Simulation summary

According to PBEsol, post-perovskite CaO₃Pt (temperature: 300) has a lattice thermal conductivity along c at 300 K by the Boltzmann equation in PBEsol of 20.08 W/(m K).